Simulation summary

Crystal	Method	Remark	Result
HgIn(11-20) [R-3m] grown on cadmium sulfide (100) [F-43m]	r2SCAN+rVV10	this method failed a lab check: work of separation	work of separation 0.91 J/m²
dinickel silicide (100) [Pnma] grown on molybdenum disilicide (001) [I4/mmm]	r2SCAN+rVV10	-	work of separation 4.28 J/m²; shortest distance across 2.18 Å; contact potential -0.0182 eV
potassium zinc fluoride (110) [Pm-3m] grown on ScAl3N4(010) [Cm] [wurtzite (11-20)]	r2SCAN+rVV10	-	work of separation 1.78 J/m²; shortest distance across 1.78 Å; interface dipole 0.869 eV
chromium(110) on hafnium oxide (001) (tetragonal zirconia type)	r2SCAN+rVV10	this method failed a lab check: a work of adhesion's change between two substrates	work of separation 2.17 J/m²; work of adhesion (at most twice the metal's surface energy) 2.17 J/m²; contact angle 108 degrees
holmium arsenide (100) [Fm-3m] grown on calcium sulfide (100) [Fm-3m], coincidence cell 2	r2SCAN+rVV10	this method failed a lab check: work of separation	work of separation 0.458 J/m²
silver indium sulfide (101) [I-42d] grown on sodium peroxide (10-10) [P-62m]	r2SCAN+rVV10	-	work of separation 0.96 J/m²; shortest distance across 2.15 Å; interface dipole 2.65 eV
Pt(001) on Sn-ended CaSnO3(010) (orthorhombic perovskite structure)	r2SCAN+rVV10	this method failed a lab check: a work of adhesion's change between two substrates	work of separation 2.17 J/m²; work of adhesion (at most twice the metal's surface energy) 2.17 J/m²; contact angle 97 degrees
lanthanum monosulfide (100) [Fm-3m] grown on nickel(II) sulfide (11-20) [R3m]	r2SCAN+rVV10	-	work of separation 2.15 J/m²; shortest distance across 2.76 Å; contact potential -3.66 eV
lanthanum indate (100) [Pnma] grown on HgCdTe2(100) [P-4m2] [zincblende (110)]	r2SCAN+rVV10	-	work of separation 0.50 J/m²; shortest distance across 2.18 Å; interface dipole -0.29 eV
Bi2MoO6(100) [Pca2_1] grown on molybdenum diselenide (0001) [P6_3/mmc]	r2SCAN+rVV10	-	work of separation 0.337 J/m²; shortest distance across 3.00 Å; interface dipole 0.254 eV
YbPd(110) [Pm-3m] grown on cadmium sulfide (110) [F-43m]	r2SCAN+rVV10	this method failed a lab check: work of separation	work of separation 1.57 J/m²
thallium antimony telluride (10-14) [R-3m] grown on gallium phosphide (110) [F-43m]	r2SCAN+rVV10	-	work of separation 0.563 J/m²; shortest distance across 2.46 Å; interface dipole -0.751 eV